| Formula | Space group | Case | experiment | Theory | Remark | Result |
|---|---|---|---|---|---|---|
| orthorhombic Ge1 Ir1 Lu1 | No. 62 | - | - | r2SCAN | - | bulk modulus B0 157 GPa |
| monoclinic P4 Si2 Sr3 | No. 15 | - | - | r²SCAN+rVV10 | - | root mean square displacement (RMSD) of P along the crystallographic a axis at 298 K 0.093 Å; rms vibrational amplitude of P in the b direction at 298 K 0.085 Å; 298 K rms displacement ⟨u_c²⟩^(1/2) of phosphorus atoms 0.088 Å |
| non-crystalline O66.67Zr16.67Si16.67 | - | silver in an interstitial position, mean of the individual site values | - | HSE06 | this method missed its lab check; a learned potential made the glass; only 1 of 6 sites gave a value | vertical charge transition level above the VBM, charge +1 to 0 5.60 eV; vertical transition level (+1 → 0), depth below the conduction band minimum 0.07 eV |
| monoclinic Ag2 Cd1 Cl6 Na2 | No. 12 | - | - | r2SCAN | - | E_hull 13 meV atom⁻¹; crystal binding energy relative to isolated atoms 2.88 eV/atom; theoretical density 3.80 g cm⁻³ |
| SrMnAsF | P4/nmm | - | - | r2SCAN | without LO-TO splitting | highest optical phonon frequency at Γ 293 cm-1 |
| orthorhombic ordered Sc0.8Al0.2N | No. 36 | - | - | r2SCAN | - | theoretical density 4.15 g cm⁻³; decomposition energy ΔEd (compound minus competing phases) 45 meV atom⁻¹; crystal binding energy relative to isolated atoms 6.39 eV/atom |
| monoclinic Al3 As2 Ga1 P1 Sb1 | No. 6 | under biaxial strain of -0.5% in the (001) plane | - | GFN1-xTB (tight binding) | - | lowest zone-center optical phonon frequency (negative if imaginary) -30.28 cm-1 |
| Cu3TaTe4 | P-43m | interstitial Ta | - | r²SCAN+rVV10 with HSE06 band edges | - | (+3/+2) CTL above the VBM 0.06 eV; (+3/+2) CTL below the CBM 1.66 eV; (+2/+1) CTL above the VBM 0.49 eV; (+2/+1) CTL below the CBM 1.23 eV; (+1/0) CTL above the VBM 1.13 eV; (+1/0) CTL below the CBM 0.58 eV |
| Tl2SnS3 | P-1 | - | Tl2SnS3 (monoclinic, C2/m): density = 6.34 g/cm³ | r²SCAN+rVV10 | - | E_hull 45 meV atom⁻¹; crystal binding energy relative to isolated atoms 3.37 eV/atom; theoretical density 6.06 g cm⁻³; spin-orbit-corrected formation energy per atom -0.421 eV/atom |
| monoclinic C4H4N2O3 | No. 14 | - | - | r²SCAN+rVV10 | - | E_hull 104 meV atom⁻¹; crystal binding energy relative to isolated atoms 5.08 eV/atom; theoretical density 1.68 g cm⁻³ |
| GeSe | Cmcm | - | GeSe (orthorhombic, Pnma): density = 5.6 g/cm³ (298 K) | rev-vdW-DF2 | - | theoretical density 5.47 g cm⁻³; decomposition energy ΔEd (compound minus competing phases) 34 meV atom⁻¹ |
| orthorhombic As1 K2 Li4 P1 | No. 25 | - | - | HSE06 | - | calculated minimum direct energy gap 1.50 eV; calculated band gap including spin-orbit coupling 1.50 eV |